## Fe₃Ir in Pmmn, no. 59, 193Ir Mössbauer resonance
r²SCAN results
iridium isomer shift referenced to metallic iridium: 1.26 mm/s

## Mg₃Zn₄Ga₄ in Immm, no. 71
r²SCAN results
D(EF): 0.25 per eV per atom

## Zr8FeGa2 in C2/m
r²SCAN results
4d-projected electron count per Zr site in the occupied bands: 3.1
EF-referenced center of mass of the occupied Zr 4d partial DOS: -1.56 eV
3d-projected electron count per Fe site in the occupied bands: 7.0
EF-referenced center of mass of the occupied Fe 3d partial DOS: -1.96 eV
4s-projected electron count per Ga site in the occupied bands: 1.2
EF-referenced center of mass of the occupied Ga 4s partial DOS: -6.68 eV

## Sb₂P₅O₁₆ in Pc, no. 7
r²SCAN shifted to the HSE06 gap results
refractive index in the long-wavelength limit: 1.67
electronic contribution to the dielectric constant: 2.79
refractive index at a wavelength of 589 nm: 1.84
static electronic birefringence: 0.110
refractive-index anisotropy at 589 nm: 0.354
direct absorption onset at α = 1 μm⁻¹: 2.18 eV

## HfZrTiSe₆ in Cm, no. 8, under uniaxial strain of -1% in the [100] direction
HSE06+D3 results
calculated direct gap Eg,dir: 0.809 eV
ΔE vs. the undeformed cell: 0.795 meV atom⁻¹
axial stress under uniaxial loading (tensile positive): -1.184 GPa

## Pd₇SnP₂ in Fmmm, no. 69
GGA-PBEsol results
mean density of states in a window of roughly ±0.4 eV centred on EF: 0.429 states/eV per atom

## KLi₂As in Pmmn, no. 59
r²SCAN results
energy above hull (E_hull): 0.0 meV atom⁻¹
cohesive energy of the solid: 2.44 eV/atom
crystal density: 2.28 g/cm^3

## Sr₃PdCu in P2₁/m, no. 11
r²SCAN results
ΔEf: -0.25 eV/atom

## Y5BiP6 in C2/m
r²SCAN results
B: 88.2 GPa

## Cd3Zn3Se5Te in P3m1, +1.6% biaxial strain in the (0001) plane
M05-2X results
calculated direct gap Eg,dir: 3.788 eV

## inverse spinel zinc orthostannate in Imma, no. 74
r²SCAN results
S11 at 0 K: 6.60 1/TPa
S22 at 0 K: 4.41 1/TPa
S33 at 0 K: 8.77 1/TPa
S12 at 0 K: -0.30 1/TPa
S13 at 0 K: -3.84 1/TPa
S23 at 0 K: -2.58 1/TPa

## TiAsSe4 in C2/m
r²SCAN+rVV10 results
minimum Ti–Se interatomic distance: 2.55 Å
minimum As–Se interatomic distance: 2.60 Å

## monoclinic gallium oxide, S at the O position adjacent to interstitial Ga
HSE06 results
remark: S_O–Ga_i(+7) may not be converged; shallow levels aren't counted
q_max (most positive stable charge): 7 e

## Rb3TlCe2Se6 in C2/m
r²SCAN+rVV10 results
hole band mass in a direction inclined at 16° to [100]: 2.1 m₀
hole effective mass along b: 3.4 m₀
mh* (16° from c*): 12 m₀

## In2SnGeTe4 in P2/m
GGA-PBEsol results
lowest zone-center optical phonon frequency (negative if imaginary): 33.00 cm⁻¹

## ZrVS₃Te in P3m1, no. 156
rVV10 results
lowest zone-center optical phonon frequency (negative if imaginary): -120.1 cm⁻¹